DFT results

- monoclinic In2MoO4 (space group No. 15): GGA-PBE calculated density 3.38 g/cm3, formation energy with respect to competing phases 37 meV per atom, atomisation energy per atom 4.88 eV atom⁻¹
- rhombohedral CsO12V3Zr2 (space group No. 167): GGA-PBEsol net magnetic moment μ 0.00 μB/atom
- orthorhombic AuCuSn2 (010) surface (space group No. 44), 10.5 Å thick layer: GGA-PBEsol γ_surf 1.18 J m-2
- trigonal CdS2Zn (space group No. 156), +0.5% (0001) biaxial strain: GGA-PBEsol lowest optical phonon frequency at Γ (imaginary shown as negative) 35.21 1/cm
- monoclinic BiLiS2 (space group No. 10): GGA-PBE mean atomic volume 23.8 Å³/atom
- rhombohedral Li8O6Pt (space group No. 148): GLLB-SC calculated smallest direct gap 3.748 eV
- Os (space group P63/mmc), at 1.5 GPa: r²SCAN ab-plane ρ × λ 6.500 10⁻¹⁶ Ω m², out-of-plane (c-axis) ρλ product 4.332 10⁻¹⁶ Ω m²
- orthorhombic GePt2Sc (space group No. 62): r²SCAN K_0 166 GPa